DFT results

formula & space group & method & result \\
\hline
AgBiSCl2 & Cmcm & SevenNet-l3i5+D3(BJ) (machine-learned potential) & unit cell volume 471.0 Å³; number of atoms in the cell 20 \\
CuAgGeS3 & P1 & DFT-r2SCAN & unit cell volume 120.9 Å³; number of formula units Z 1; volume per atom 20.16 Å³ \\
InAlO3 & R-3c & SevenNet-0 (machine-learned potential) & volume of the conventional unit cell (hexagonal axes) 309.9 Å³; number of atoms in the cell 30 \\
K2AuSbCl6 & Fm-3m & DFT-PBEsol & volume of the conventional unit cell (40 atoms) 1149 Å³; volume per atom 28.72 Å³ \\
MoTi2SnS8 & P3m1 & r2SCAN+rVV10 & unit-cell volume 241.8 Å³; number of atoms in the cell 12 \\
CdHgSeTe & Pmm2 & PET-OMat-S (machine-learned potential) & cell volume 133.8 Å³; number of formula units Z 1 \\
NaTa(BO3)2 & R-3 & DFT-r2SCAN & cell volume (hexagonal axes) 328.2 Å³; number of formula units Z 3; volume per atom 10.94 Å³ \\
Zn2GeTe4 & I-42m & PET-OMAD-S (machine-learned potential) & volume of the conventional unit cell 415.3 Å³; number of atoms in the cell 14 \\